* K3CuGe4 [Pmmn]: r2SCAN shifted to the HSE06 gap refractive index along the a axis at 589 nm 3.61, real part of the refractive index for E ∥ b at 589 nm 3.20, index of refraction along c at a wavelength of 589 nm 4.47
* RbTaF6 [Fm-3m, cubic], +1% strain applied along the [111] axis: r2SCANh calculated electronic band gap 8.29 eV
* HfTaNbC3 [Imm2, orthorhombic], uniaxial strain ∥ [100]: -1.5%, transverse dimensions constant: SevenNet-0 (machine-learned potential) (remark: without LO-TO splitting) highest Γ-point phonon frequency 588 cm-1
* MoO3(011) [P212121, orthorhombic], on: anion: r2SCAN adsorption energy of atomic hydrogen on a surface anion -0.53 eV